First-principles data

Ba$_2$MnZn$_2$As$_2$O$_2$ (I4/mmm, #139) by r2SCAN meta-GGA -> S$_{vib}$(50 K) 35.1 J/(mol K), S$_{vib}$(100 K) 108.9 J/(mol K), S$_{vib}$(200 K) 227.7 J/(mol K), S$_{vib}$(298 K) 308.7 J/(mol K), S$_{vib}$(600 K) 459.9 J/(mol K), S$_{vib}$(1000 K) 573.3 J/(mol K)
LaHg$_3$ (P6$_3$/mmc, #194) by r2SCAN meta-GGA -> energy above the ground-state hull 0.0 meV per atom, E$_{coh}$ 1.84 eV atom⁻¹, N(E$_F$) 0.65 per eV per atom, bare linear specific-heat coefficient γ$_b$ 6.08 mJ/(mol K²), mass density 11.85 g/cm3, formation energy per atom including spin-orbit coupling -0.558 eV atom⁻¹; vs experiment: density 12.3 g/cm³ (Ni3Sn type, hexagonal, X-ray density, calculated from measured cell)
phosgenite-type Pb$_2$(CO$_3$)Br$_2$ by r2SCAN meta-GGA -> isochoric heat capacity C$_V$ at T = 50 K 82.4 J/(mol K), isochoric heat capacity C$_V$ at T = 100 K 120.0 J/(mol K), isochoric heat capacity C$_V$ at T = 200 K 144.0 J/(mol K), isochoric heat capacity C$_V$ at T = 298 K 156.8 J/(mol K), isochoric heat capacity C$_V$ at T = 600 K 179.2 J/(mol K), isochoric heat capacity C$_V$ at T = 1000 K 190.4 J/(mol K)
Zr2Co2In (P4/mbm) by r2SCAN meta-GGA -> C$_p$(300 K) 122.5 J/(mol K), specific heat (300 K) 0.295 J/g·K, electronic contribution to the heat capacity 2.5 J/(mol K)
h-ZrRuP by r2SCAN meta-GGA -> specific heat (300 K) 0.314 J/g·K, electronic contribution to the heat capacity 1.2 J/(mol K)
HfNb$_2$Zr$_3$GeSi$_2$ (Amm2, #38) by PBEsol+DMFT -> electronic heat capacity coefficient 7.911 mJ/(mol K²)
Al$_2$MoO$_6$ (P4$_2$/mnm, #136) by r2SCAN meta-GGA -> S$_{vib}$(50 K) 2.7 J/(mol K), S$_{vib}$(100 K) 17.1 J/(mol K), S$_{vib}$(200 K) 67.5 J/(mol K), S$_{vib}$(298 K) 120.6 J/(mol K), S$_{vib}$(600 K) 246.6 J/(mol K), S$_{vib}$(1000 K) 353.7 J/(mol K)
MgZnS$_2$ (R3m, #160) by a learned potential, harmonic, at constant volume, without any electrons' part, on a structure that the potential relaxed and DFT didn't -> harmonic phonon heat capacity at 298 K calculated with a machine-learned potential 88.0 J/(mol K)
CdRh$_2$In (Fm$\bar{3}$m, #225) by PBEsol+DMFT -> electronic heat capacity coefficient 4.300 mJ/(mol K²)
ScPdAgAu (I$\bar{4}$m2, #119) by r2SCAN meta-GGA -> energy above the ground-state hull 62 meV per atom, E$_{coh}$ 4.23 eV atom⁻¹, N(E$_F$) 0.39 per eV per atom, bare linear specific-heat coefficient γ$_b$ 3.72 mJ/(mol K²), mass density 11.14 g/cm3, formation energy per atom including spin-orbit coupling -0.631 eV atom⁻¹
Ir$_2$Rh$_3$Pt$_2$ (C2/m, #12) by PBEsol+DMFT -> electronic heat capacity coefficient 25.844 mJ/(mol K²)
Y$_2$Au$_3$Ga (Pmm2, #25) by r2SCAN meta-GGA -> energy above the ground-state hull 43 meV per atom, E$_{coh}$ 4.43 eV atom⁻¹, N(E$_F$) 0.46 per eV per atom, bare linear specific-heat coefficient γ$_b$ 6.48 mJ/(mol K²), mass density 10.94 g/cm3, formation energy per atom including spin-orbit coupling -0.907 eV atom⁻¹
AgNi4Sn (F-43m) by PBEsol+DMFT -> electronic heat capacity coefficient 26.868 mJ/(mol K²)
C$_{12}$H$_{24}$CaCl$_2$N$_6$O$_7$ (C2, #5) by r2SCAN+rVV10 -> isochoric heat capacity C$_V$ at T = 50 K 135 J/(mol K), isochoric heat capacity C$_V$ at T = 100 K 250 J/(mol K), isochoric heat capacity C$_V$ at T = 200 K 400 J/(mol K), isochoric heat capacity C$_V$ at T = 298 K 525 J/(mol K), isochoric heat capacity C$_V$ at T = 600 K 811 J/(mol K), isochoric heat capacity C$_V$ at T = 1000 K 1004 J/(mol K)
Au$_8$In$_2$Al (C2/m, #12) by r2SCAN meta-GGA -> energy above the ground-state hull 27 meV per atom, E$_{coh}$ 3.42 eV atom⁻¹, N(E$_F$) 0.29 per eV per atom, bare linear specific-heat coefficient γ$_b$ 7.6 mJ/(mol K²), mass density 14.38 g/cm3, formation energy per atom including spin-orbit coupling -0.173 eV atom⁻¹
LaY (R3m, #160) by r2SCAN meta-GGA -> energy above the ground-state hull 2 meV per atom, E$_{coh}$ 4.02 eV atom⁻¹, N(E$_F$) 0.90 per eV per atom, bare linear specific-heat coefficient γ$_b$ 4.26 mJ/(mol K²), mass density 5.29 g/cm3
Mg$_3$Pd$_4$Au (Pmmm, #47) by r2SCAN meta-GGA -> energy above the ground-state hull 2 meV per atom, E$_{coh}$ 3.76 eV atom⁻¹, N(E$_F$) 0.21 per eV per atom, bare linear specific-heat coefficient γ$_b$ 4.00 mJ/(mol K²), mass density 9.15 g/cm3, formation energy per atom including spin-orbit coupling -0.638 eV atom⁻¹
Ti$_6$Fe$_2$Co$_3$Ir (I4mm, #107), (110)-plane biaxial strain: -4.5% by PBEsol+DMFT -> electronic heat capacity coefficient 36.95 mJ/(mol K²)
non-crystalline ITZO (Zn:In:Sn = 50:40:10) by r2SCAN+rVV10 (remark: a learned potential made the glass) -> vibrational entropy (300 K) 2.75 k_B per atom, ZPE 59.4 meV per atom
Fe3N (P6322) by PBEsol+DMFT -> electronic heat capacity coefficient 52.80 mJ/(mol K²)
Y$_4$HfAs$_5$ (I4/m, #87) by r2SCAN meta-GGA -> energy above the ground-state hull 14 meV per atom, E$_{coh}$ 5.39 eV atom⁻¹, N(E$_F$) 0.20 per eV per atom, bare linear specific-heat coefficient γ$_b$ 4.6 mJ/(mol K²), mass density 6.44 g/cm3, formation energy per atom including spin-orbit coupling -1.669 eV atom⁻¹
IrFe6Ru2 (Immm) by PBEsol+DMFT -> electronic heat capacity coefficient 72.099 mJ/(mol K²)
EuBN2 (R-3c) by r2SCAN meta-GGA -> energy above the ground-state hull 0.0 meV per atom, E$_{coh}$ 5.76 eV atom⁻¹, N(E$_F$) 0.27 per eV per atom, bare linear specific-heat coefficient γ$_b$ 2.56 mJ/(mol K²), mass density 6.66 g/cm3; vs experiment: density 6.79 g/cm³ (trigonal, X-ray density)
ReO$_3$F (P2/c, #13) by r2SCAN+rVV10 -> isochoric heat capacity C$_V$ at T = 50 K 19.0 J/(mol K), isochoric heat capacity C$_V$ at T = 100 K 41.5 J/(mol K), isochoric heat capacity C$_V$ at T = 200 K 73.0 J/(mol K), isochoric heat capacity C$_V$ at T = 298 K 90.0 J/(mol K), isochoric heat capacity C$_V$ at T = 600 K 112.0 J/(mol K), isochoric heat capacity C$_V$ at T = 1000 K 119.5 J/(mol K)
NbVN2 (P3m1) by PBEsol+DMFT -> electronic heat capacity coefficient 7.488 mJ/(mol K²)
V$_3$TeSe$_5$ (Cm, #8) by PBEsol+DMFT -> electronic heat capacity coefficient 21.915 mJ/(mol K²)
AlRh (I4$_1$/amd, #141), at the lattice parameters of AlCu by PBEsol+DMFT -> electronic heat capacity coefficient 3.852 mJ/(mol K²)
Ba$_5$Ag$_2$AuO (Cmc2$_1$, #36) by r2SCAN meta-GGA -> energy above the ground-state hull 47 meV per atom, E$_{coh}$ 3.34 eV atom⁻¹, N(E$_F$) 0.63 per eV per atom, bare linear specific-heat coefficient γ$_b$ 13.32 mJ/(mol K²), mass density 5.46 g/cm3, formation energy per atom including spin-orbit coupling -0.870 eV atom⁻¹
Zr$_{23}$IrN$_{12}$ (Pmm2, #25) by a learned potential, harmonic, at constant volume, without any electrons' part, on a structure that the potential relaxed and DFT didn't -> harmonic phonon heat capacity at 298 K calculated with a machine-learned potential 745 J/(mol K)
Y$_5$Co$_2$Al$_2$ (Pbam, #55) by r2SCAN meta-GGA -> energy above the ground-state hull 4 meV per atom, E$_{coh}$ 4.42 eV atom⁻¹, N(E$_F$) 0.54 per eV per atom, bare linear specific-heat coefficient γ$_b$ 11.43 mJ/(mol K²), mass density 4.95 g/cm3
RhOF (Pmmn, #59) by r2SCAN+rVV10 -> S$_{vib}$(50 K) 3.0 J/(mol K), S$_{vib}$(100 K) 11.4 J/(mol K), S$_{vib}$(200 K) 32.7 J/(mol K), S$_{vib}$(298 K) 52.5 J/(mol K), S$_{vib}$(600 K) 96.9 J/(mol K), S$_{vib}$(1000 K) 133.2 J/(mol K)
PtNiGeSi (P4mm, #99) by PBEsol+DMFT -> electronic heat capacity coefficient 2.504 mJ/(mol K²)